Calculated properties

Mg-Pd compound Mg2Pd5 (space group No. 15) by r2SCAN => imaginary part of the dielectric constant due to interband transitions at 3 eV 10, imaginary part of the dielectric constant due to interband transitions at 5 eV 5.2
VSn2PtSe8 (vanadium tin platinum selenide) (space group No. 156), ε = +1.6% along [0001], all other strain components zero by HSEsol => computed Eg 0.0 eV
Na6MnTe4 (sodium manganese telluride) (space group No. 186) by r2SCAN+rVV10 and HSE06 => static εr 9
zinc germanium dinitride (space group No. 14) by r2SCAN => principal component of the electric field gradient at the zinc site 3.78 ×10²¹ V/m², asymmetry parameter η of the Zn EFG tensor 0.20, modulus of the zinc nuclear quadrupole coupling e²Qq/h 11.2 MHz, highest zero-field quadrupole resonance frequency of the Zn nuclei 3.32 MHz, principal component of the electric field gradient at the germanium site 5.75 ×10²¹ V/m², asymmetry parameter η of the Ge EFG tensor 0.34